First-principles data

## RhY6O12 (R-3, #148)
r2SCAN results
m* of holes parallel to the (001) plane: 6.8 m0
c-axis hole effective mass: 14 m0

## CH4BaN6O4 (P-1)
r2SCAN+rVV10 results
mh* along a: 5.4 m0

## ScCoCsCl6 (C2, #5)
r2SCAN+U+rVV10 results
hole effective mass along [010]: 4.7 m0
mh* along a: 6.6 m0
c-axis hole effective mass: 17 m0

## NpCdK2S4 (P2/m, #10)
r2SCAN+rVV10 results
hole effective mass along [010]: 0.91 m0
mh* along a: 1.5 m0
hole effective mass perpendicular to the ab plane: 38 m0

## Rb3Sc3HfS8 (R-3m)
r2SCAN+rVV10 results
m* of holes parallel to the (001) plane: 0.49 m0
c-axis hole effective mass: 15 m0

## NpTl3Cl6 (P2_1/c, #14)
r2SCAN+rVV10 results
hole effective mass along [010]: 16 m0
mh* along a: 19 m0

## CsPu(PO4)2 (P-3)
r2SCAN results
m* of holes parallel to the (001) plane: 5.0 m0
c-axis hole effective mass: 6.8 m0

## CrCuBaF7 (Cc, #9)
r2SCAN+U results
c-axis hole effective mass: 4.2 m0

## CH8N4O4S (P-1, #2)
r2SCAN+rVV10 results
hole mass mh at 11° off the b-axis: 7.2 m0
hole effective mass at 4° from the a axis: 16 m0
hole effective mass at 7° from the c* axis: 47 m0

## SnSc2Tl2S6 (C2/m, #12)
r2SCAN+rVV10 results
hole effective mass at 3° from the c* axis: 0.26 m0
hole effective mass at 3° from the a axis: 1.0 m0
hole effective mass along [010]: 3.1 m0

## IrNa3H6 (Pnma, #62)
r2SCAN results
hole effective mass along [010]: 21 m0
c-axis hole effective mass: 47 m0

## K2PbSe2O8 (R-3m, #166)
r2SCAN results
m* of holes parallel to the (001) plane: 2.2 m0
c-axis hole effective mass: 7.0 m0

## Cs2SeHI (P2_1/m, #11)
r2SCAN+rVV10 results
effective hole mass along a direction tilted 8° from the normal to the b–c plane: 2.0 m0
valence-band hole effective mass at an angle of 8° to c: 4.3 m0
hole effective mass along [010]: 4.7 m0

## C10H10Cl3MnN2O (P-1)
r2SCAN+rVV10 results
effective hole mass 15° away from the [111] direction: 40 m0

## IrSnCa2O6 (P2_1/c, #14)
r2SCAN results
hole effective mass along [010]: 3.4 m0
hole effective mass at 14° from the c* axis: 5.4 m0
hole effective mass at 14° from the a axis: 11 m0

## Na2PbThSe4 (P2/m)
r2SCAN+rVV10 results
hole effective mass at 5° from the c* axis: 0.43 m0
hole effective mass along [010]: 1.6 m0
hole effective mass at 5° from the a axis: 2.7 m0

## C8H22I6N2Sn2 (C2/c, #15)
r2SCAN+rVV10 results
valence-band hole effective mass at an angle of 3° to c: 1.1 m0
effective hole mass along a direction tilted 3° from the normal to the b–c plane: 15 m0
hole effective mass along [010]: 24 m0

## C12H12F4O8Zn (P-1, #2)
r2SCAN+rVV10 results
hole effective mass at 3° from the a axis: 13 m0

## LiZnBr3 (P21/m)
r2SCAN+rVV10 results
effective hole mass 2° away from the [10−1] direction: 0.94 m0
effective hole mass 11° away from the [101] direction: 4.9 m0
hole effective mass along [010]: 5.4 m0

## HgCs2O2 (I4/mmm, #139)
r2SCAN+rVV10 results
m* of holes parallel to the (001) plane: 1.7 m0
c-axis hole effective mass: 2.2 m0

## Ho2SmLi3S6 (C2/m, #12)
r2SCAN results
hole effective mass perpendicular to the ab plane: 0.45 m0
mh* along a: 2.2 m0
hole effective mass along [010]: 2.2 m0

## CrPO4·H2O (C2/c, #15)
r2SCAN+U results
effective hole mass 3° away from the [10−1] direction: 1.4 m0
hole effective mass along [010]: 5.4 m0
effective hole mass 4° away from the [101] direction: 19 m0

## Ba2TeS (P6_3/mmc, #194)
r2SCAN+rVV10 results
m* of holes parallel to the (001) plane: 0.90 m0
c-axis hole effective mass: 1.2 m0

## RuOBrCl (Imm2)
r2SCAN+rVV10 results
hole effective mass along [010]: 0.21 m0
mh* along a: 6.1 m0
c-axis hole effective mass: 13 m0

## MnPb5S6 (C2/m, #12)
r2SCAN+rVV10 results
effective hole mass 2° away from the [10−1] direction: 0.44 m0
[101] hole mass: 0.57 m0
hole effective mass along [010]: 0.84 m0

## Li3CaP2 (Immm)
r2SCAN results
mh* along a: 0.27 m0
hole effective mass along [010]: 1.0 m0
c-axis hole effective mass: 5.2 m0

## AuYBaS3 (Cmcm, #63)
r2SCAN results
mh* along a: 0.52 m0
c-axis hole effective mass: 1.3 m0
hole effective mass along [010]: 2.8 m0

## C6H8N4O4 (Cc, #9)
r2SCAN+rVV10 results
effective hole mass 9° away from the [101] direction: 5.8 m0
effective hole mass 22° away from the [10−1] direction: 15 m0

## PaCsI6 (R-3m, #166)
r2SCAN+rVV10 results
m* of holes parallel to the (001) plane: 0.71 m0
c-axis hole effective mass: 1.8 m0

## Co2VNbSi2 (Pm, #6)
r2SCAN results
hole effective mass at 5° from the a axis: 1.1 m0
hole effective mass along [010]: 1.2 m0
hole effective mass at 5° from the c* axis: 1.4 m0

## ThLiF5 (I4_1/a, #88)
r2SCAN results
m* of holes parallel to the (001) plane: 6.7 m0
c-axis hole effective mass: 5.6 m0

## InLiTeSe (I2_12_12_1, #24)
r2SCAN+rVV10 results
mh* along a: 0.76 m0
hole effective mass along [010]: 0.83 m0
c-axis hole effective mass: 0.97 m0